Calculations on SrWF$_{6}$ (Fm-3m) (initial structure: I4/m) with PET-MAD-S 1.6 (machine-learned potential) yield an energy relative to the P312 structure of -10.15 meV/atom.